{"formula": "ZrF4", "sg": "Ccce", "xc": "r²SCAN+rVV10", "unit cell volume (20 atoms) [Å³]": 239.6}
{"formula": "zinc manganese selenide (ZnMn2Se4)", "sg": "Fd-3m", "xc": "DFT-PBEsol", "unit cell volume (Z = 8) [Å³]": 1142, "volume per atom [Å³]": 20.39}
{"formula": "NaLiTiCrSe4", "sg": "P2/m", "xc": "SevenNet-0 (machine-learned potential)", "unit cell volume (Z = 1) [Å³]": 160.4}
{"formula": "scandium indium gallium nitride (ScInGa2N4)", "sg": "P3m1", "xc": "DFT-PBEsol", "unit cell volume [Å³]": 104.8, "number of formula units Z": 1}
{"formula": "CaZn15Si8O32", "sg": "P1", "xc": "r²SCANh", "unit cell volume [Å³]": 701.7, "number of formula units Z": 1}
{"formula": "Sr2Ca2Mn3O9", "sg": "Imm2", "xc": "PBE+U", "unit cell volume [Å³]": 410.2, "number of atoms in the cell": 32}
{"formula": "In2PAs", "sg": "P-4m2", "xc": "PBE+D3", "unit cell volume [Å³]": 110.5, "number of atoms in the cell": 4}
{"formula": "InB6P2Sb5", "sg": "R3m", "xc": "DFT-PBEsol", "unit cell volume (hexagonal axes) [Å³]": 755.6, "number of atoms in the cell": 42}
{"formula": "CuHf2Sb3", "sg": "P-4m2", "xc": "DFT-PBEsol", "unit cell volume (6 atoms) [Å³]": 126.4}
{"formula": "yttrium zirconium silicide (Y2Zr3Si4)", "sg": "P21/c", "xc": "DFT (r2SCAN)", "unit cell volume [Å³]": 363.6, "number of formula units Z": 2, "volume per atom [Å³]": 20.20}
{"formula": "PaV2Si2C", "sg": "I4/mmm", "xc": "DFT (r2SCAN)", "unit cell volume [Å³]": 191.6, "number of atoms in the cell": 12, "volume per atom [Å³]": 15.97}
{"formula": "Fe-Ga compound Fe7Ga", "sg": "I4/mmm", "xc": "DFT-PBEsol", "unit cell volume (Z = 2) [Å³]": 179.8, "volume per atom [Å³]": 11.24}
{"formula": "barium copper arsenide (Ba2Cu6As3)", "sg": "P-62m", "xc": "DFT (r2SCAN)", "unit cell volume [Å³]": 234.0, "number of atoms in the cell": 11}
{"formula": "chromium aluminum phosphide (Cr6AlP)", "sg": "Pm-3", "xc": "DFT (r2SCAN)", "unit cell volume [Å³]": 94.40, "number of formula units Z": 1, "volume per atom [Å³]": 11.80}
{"formula": "niobium tungsten silicide (NbWSi4)", "sg": "C2/m", "xc": "MACE-MPA-0 (machine-learned potential)", "unit cell volume [Å³]": 168.0, "number of formula units Z": 2}
{"formula": "rhombohedral perovskite LaCuO3", "xc": "DFT (r2SCAN)", "unit cell volume (hexagonal axes, 30 atoms) [Å³]": 344.3}
{"formula": "Au-Ag-Pb compound AuAgPb3", "sg": "C2", "xc": "MACE-MPA-0 (machine-learned potential)", "unit cell volume [Å³]": 536.7, "number of atoms in the cell": 20, "volume per atom [Å³]": 26.84}
{"formula": "calcium copper oxide (CaCu2O2)", "sg": "I41/amd", "xc": "DFT (r2SCAN)", "unit cell volume (20 atoms) [Å³]": 261.2}
{"formula": "Cs2ZrWCl6", "sg": "P-3m1", "xc": "DFT-PBEsol", "unit cell volume (10 atoms) [Å³]": 267.2}
{"formula": "La8Ti7IrNb8O47F", "sg": "P1", "xc": "r²SCANh", "unit cell volume [Å³]": 906.5, "number of atoms in the cell": 72}
{"formula": "lead protactinium fluoride (PbPa2F11)", "sg": "Ibam", "xc": "DFT (r2SCAN)", "unit cell volume [Å³]": 1056, "number of formula units Z": 4, "volume per atom [Å³]": 18.86}
{"formula": "spinel Si3N4", "xc": "revPBE", "unit cell volume (Z = 8) [Å³]": 482.1, "volume per atom [Å³]": 8.609}
{"formula": "beta-Tl2UO2(TeO3)2", "xc": "r²SCAN+rVV10", "unit cell volume (Z = 4) [Å³]": 917.8}
{"formula": "molybdenum germanide (MoGe2)", "sg": "P6222", "xc": "CHGNet 0.3.0 (machine-learned potential)", "unit cell volume [Å³]": 138.8, "number of formula units Z": 3, "volume per atom [Å³]": 15.42}
{"formula": "CrPS3", "sg": "C2/m", "xc": "rVV10", "unit cell volume (Z = 4) [Å³]": 387.3}
{"formula": "BN", "sg": "R-3m", "xc": "optB86b-vdW", "unit cell volume (hexagonal axes, Z = 6) [Å³]": 107.4}
{"formula": "Li2TaNbO6", "sg": "P4/m", "xc": "PET-OMAD-S (machine-learned potential)", "unit cell volume [Å³]": 112.7, "number of atoms in the cell": 10}
{"formula": "SnSi2Ge3", "sg": "Cm", "xc": "DFT-PBEsol", "unit cell volume [Å³]": 282.6, "number of atoms in the cell": 12}
{"formula": "ruthenium boride (RuB2)", "sg": "P6/mmm", "xc": "DFT (r2SCAN)", "unit cell volume (Z = 1) [Å³]": 25.62}
{"formula": "Ga2Al2PAs3", "sg": "R3m", "xc": "PET-MAD-S 1.6 (machine-learned potential)", "unit cell volume (hexagonal axes) [Å³]": 532.8, "number of formula units Z": 3}
{"formula": "ZnTiIr2", "sg": "Fm-3m", "xc": "DFT-PBE", "unit cell volume (Z = 4) [Å³]": 229.9}
{"formula": "GeSiO4", "sg": "Fmmm", "xc": "rigid-ion Morse (force field)", "unit cell volume (48 atoms) [Å³]": 940.0}